Calculated properties

crystal, space group, theory, remark, result
amorphous Ge72La5Te23 oxide, -, r2SCAN+rVV10, a learned potential made the glass, density d 4.53 g/cc
CsLiZnS2, C2/c, DFT (r2SCAN), -, ρ_calc 3.814 g/cc; mean NN distance 2.613 Å; lattice parameter a 7.342 Å; lattice parameter b 11.65 Å; unit-cell parameter c 6.366 Å; β angle of the conventional unit cell 120.5 deg
FrUSe3, Pm-3m, r2SCAN+rVV10, -, ρ_calc 7.08 g/cc; E_form (SOC) -1.466 eV/atom
Ba2ZrTiO6, Fm-3m, DFT (r2SCAN), -, ρ_calc 6.16 g/cc; decomposition energy (negative if stable) 1 meV per atom; E_coh per atom 6.65 eV/atom